DFT results

* monoclinic thallium indium chromium selenide Tl₃InCr₂Se₆ in #12: r2SCAN+rVV10 ΔE_hull 21 meV per atom, cohesive energy 3.47 eV atom⁻¹, total density of states (TDOS) at EF 0.05 per eV per atom, unenhanced Sommerfeld coefficient γ 1.3 mJ/(mol K²), ρ 7.44 g/cm³, ΔEf with SOC -0.647 eV atom⁻¹
* tetragonal Ti₄CuZn intermetallic in #123: r²SCAN ΔE_hull 1 meV per atom, cohesive energy 4.16 eV atom⁻¹, total density of states (TDOS) at EF 0.70 per eV per atom, unenhanced Sommerfeld coefficient γ 9.84 mJ/(mol K²), ρ 5.67 g/cm³
* trigonal Ca₃Cu₂Ge₂P₄ in #164: r2SCAN+rVV10 ΔE_hull 90 meV per atom, cohesive energy 4.11 eV atom⁻¹, total density of states (TDOS) at EF 0.09 per eV per atom, unenhanced Sommerfeld coefficient γ 2.2 mJ/(mol K²), ρ 3.84 g/cm³
* tetragonal Ba₂CaPt₄Bi₃ intermetallic in #115: r2SCAN+rVV10 ΔE_hull 109 meV per atom, cohesive energy 4.64 eV atom⁻¹, total density of states (TDOS) at EF 0.44 per eV per atom, unenhanced Sommerfeld coefficient γ 10.3 mJ/(mol K²), ρ 10.95 g/cm³, ΔEf with SOC -0.672 eV atom⁻¹
* trigonal barium indium tin oxide Ba₃InSn₂O₉ in #164: r²SCAN ΔE_hull 42 meV per atom, cohesive energy 5.02 eV atom⁻¹, total density of states (TDOS) at EF 0.44 per eV per atom, unenhanced Sommerfeld coefficient γ 15.5 mJ/(mol K²), ρ 6.91 g/cm³, ΔEf with SOC -2.313 eV atom⁻¹
* Na3Pa2TiSe6 in C2/m: r²SCAN ΔE_hull 38 meV per atom, cohesive energy 4.49 eV atom⁻¹, total density of states (TDOS) at EF 0.36 per eV per atom, unenhanced Sommerfeld coefficient γ 10.1 mJ/(mol K²), ρ 5.90 g/cm³, ΔEf with SOC -1.501 eV atom⁻¹
* TiSnAs in P4/nmm: r²SCAN ΔE_hull 142 meV per atom, cohesive energy 4.17 eV atom⁻¹, total density of states (TDOS) at EF 0.58 per eV per atom, unenhanced Sommerfeld coefficient γ 4.11 mJ/(mol K²), ρ 6.38 g/cm³, ΔEf with SOC -0.565 eV atom⁻¹
* tetragonal MgCrSn₄ intermetallic in #140: r²SCAN ΔE_hull 108 meV per atom, cohesive energy 3.00 eV atom⁻¹, total density of states (TDOS) at EF 0.51 per eV per atom, unenhanced Sommerfeld coefficient γ 7.20 mJ/(mol K²), ρ 6.56 g/cm³, ΔEf with SOC 0.045 eV atom⁻¹